Calculated properties

Calculations on C<sub>6</sub>H<sub>7</sub>O<sub>3</sub>F (P1) with r2SCAN+rVV10 yield a C–H nearest-neighbor distance of 1.09 angstrom, a C–F nearest-neighbor distance of 1.39 angstrom and a C–O nearest-neighbor distance of 1.42 angstrom.
Calculations on Zr2Ir4P3 (P-62m) with r2SCAN yield an Ir–P nearest-neighbor distance of 2.20 angstrom and a Zr–P nearest-neighbor distance of 2.53 angstrom.
With r2SCAN, we obtain for Pu<sub>3</sub>CdRb<sub>2</sub>O<sub>12</sub> (P1) a Pu–O nearest-neighbor distance of 1.83 angstrom, a Cd–O nearest-neighbor distance of 2.24 angstrom and a Rb–O nearest-neighbor distance of 2.97 angstrom.
Calculations on RuPaLi<sub>2</sub>O<sub>6</sub> (R-3) with r2SCAN yield a Ru–O nearest-neighbor distance of 1.95 angstrom, a Li–O nearest-neighbor distance of 1.96 angstrom and a Pa–O nearest-neighbor distance of 2.18 angstrom.